First-principles data

| Formula | Space group | System | observed | Method | Result |
|---|---|---|---|---|---|
| La2Zn | Cmcm | - | - | DFT (r2SCAN) | ΔE$_{hull}$ 24 meV atom⁻¹; cohesive energy 3.33 eV per atom; DOS(E$_{F}$) 1.04 per eV per atom; unrenormalised electronic heat capacity coefficient 7.38 mJ/(mol K²); ρ 6.28 g/cm^3 |
| La$_{2}$WO$_{6}$ | #19 | - | La2WO6 (phase not stated): standard entropy = 192 J/(mol K) | DFT (r2SCAN) | vibrational entropy at 50 K 18.9 J/(mol K); vibrational entropy at 100 K 61.2 J/(mol K); vibrational entropy at 200 K 140.4 J/(mol K); vibrational entropy at 298 K 205.2 J/(mol K); vibrational entropy at 600 K 342.0 J/(mol K); vibrational entropy at 1000 K 451.8 J/(mol K) |
| LaAl(BO$_{3}$)$_{2}$ | #148 | - | - | DFT (r2SCAN) | vibrational entropy at 50 K 12 J/(mol K); vibrational entropy at 100 K 38 J/(mol K); vibrational entropy at 200 K 97 J/(mol K); vibrational entropy at 298 K 151 J/(mol K); vibrational entropy at 600 K 280 J/(mol K); vibrational entropy at 1000 K 393 J/(mol K) |
| Sr$_{4}$PbO$_{5}$ | #79 | - | - | DFT (r2SCAN) | vibrational entropy at 50 K 32 J/(mol K); vibrational entropy at 100 K 96 J/(mol K); vibrational entropy at 200 K 214 J/(mol K); vibrational entropy at 298 K 300 J/(mol K); vibrational entropy at 600 K 465 J/(mol K); vibrational entropy at 1000 K 590 J/(mol K) |
| Hf$_{3}$ZrO$_{8}$ | #1 | - | - | DFT (r2SCAN) | isochoric molar heat capacity at 50 K 30 J/(mol K); isochoric molar heat capacity at 100 K 86 J/(mol K); isochoric molar heat capacity at 200 K 176 J/(mol K); isochoric molar heat capacity at 298 K 226 J/(mol K); isochoric molar heat capacity at 600 K 276 J/(mol K); isochoric molar heat capacity at 1000 K 290 J/(mol K) |
| Y$_{3}$Ni$_{2}$Au | #123 | - | - | DFT (r2SCAN) | ΔE$_{hull}$ 65 meV atom⁻¹; cohesive energy 4.68 eV per atom; DOS(E$_{F}$) 0.67 per eV per atom; unrenormalised electronic heat capacity coefficient 9.48 mJ/(mol K²); ρ 7.86 g/cm^3; formation energy per atom including spin-orbit coupling -0.512 eV per atom |
| Sc6C2O3 | C2/m | - | - | r2SCAN, harmonic | r2SCAN first phonon gap ω$_{top}$/ω$_{bottom}$ (no gap = 1) 1.06; ZPVE (r²SCAN) 63.3 meV atom⁻¹; vibrational contribution to the entropy at 298 K using the r²SCAN functional 190 J/(mol K) |
| Co2AlSn2 | P-3m1 | -1% biaxial strain in the (10-10) plane | - | PBEsol+DMFT | Sommerfeld coefficient 5.250 mJ/(mol K²) |
| W6Co6C | Fd-3m | - | - | DFT (r2SCAN) | ΔE$_{hull}$ 40 meV atom⁻¹; cohesive energy 6.43 eV per atom; DOS(E$_{F}$) 0.73 per eV per atom; unrenormalised electronic heat capacity coefficient 22.5 mJ/(mol K²); ρ 15.12 g/cm^3; formation energy per atom including spin-orbit coupling 0.023 eV per atom |
| Fe2TmSi2 | I4/mmm, no. 139 | (100) face, 3.9 Å film | - | PBEsol+DMFT | Sommerfeld coefficient 60.65 mJ/(mol K²) |
| WNiP$_{2}$ | #194 | - | - | DFT (r2SCAN) | ΔE$_{hull}$ 0.0 meV atom⁻¹; cohesive energy 5.36 eV per atom; DOS(E$_{F}$) 0.24 per eV per atom; unrenormalised electronic heat capacity coefficient 2.20 mJ/(mol K²); ρ 9.42 g/cm^3; formation energy per atom including spin-orbit coupling -0.488 eV per atom |
| Nb$_{2}$CuGa | #123 | - | - | DFT (r2SCAN) | ΔE$_{hull}$ 106 meV atom⁻¹; cohesive energy 5.08 eV per atom; DOS(E$_{F}$) 0.46 per eV per atom; unrenormalised electronic heat capacity coefficient 4.32 mJ/(mol K²); ρ 8.51 g/cm^3 |